Computed values

| Crystal | Space group | Theory | Result |
|---|---|---|---|
| Pb4La4Th5O20 | Cmcm | r2SCAN meta-GGA | volume of the conventional unit cell (Z = 4) 2851 Å³ |
| monoclinic FePd8CuNi intermetallic | Cm, #8 | PET-OMat-S (machine-learned potential) | unit cell volume 316.7 Å³; number of atoms in the cell 22 |
| antifluorite Li2S | - | PBE+D3 | cell volume V 178.3 Å³; number of atoms in the cell 12 |
| cubic Sr3AsSb | Pm-3m, #221 | PET-OMat-S (machine-learned potential) | cell volume (5 atoms) 200.2 Å³; volume per atom 40.05 Å³ |
| tetragonal beryllium palladium sulfide BePdS2 | P-4m2, #115 | r2SCAN meta-GGA | volume of the unit cell 265.4 Å³; number of atoms in the cell 16; volume per atom 16.59 Å³ |
| monoclinic Ni26Pt5AuSnGe30B | Pm, #6 | r2SCAN meta-GGA | cell volume 891.5 Å³; number of formula units Z 1 |
| CaMgSn | Pnma | DFT-LDA | unit cell volume (Z = 4) 302.5 Å³; volume per atom 25.21 Å³ |
| tetragonal silver bismuth telluride Ag3BiTe4 | I-42m, #121 | PET-OMAD-S (machine-learned potential) | unit cell volume 526.5 Å³; number of atoms in the cell 16; volume per atom 32.91 Å³ |